[DFT (PBE)] AgSbSe2 [P3m1]: unit cell volume (Z = 1) = 123.9 Å³
[DFT (PBEsol)] ScGaO3 [R3c]: unit cell volume (hexagonal axes, 30 atoms) = 318.6 Å³, volume per atom = 10.62 Å³
[DFT (r2SCAN)] Sr4Pd5As5 [Cmcm]: unit cell volume = 1239 Å³, number of formula units Z = 4
[r2SCAN+rVV10] YSn2O3Cl [P4/nmm]: unit cell volume (Z = 2) = 237.7 Å³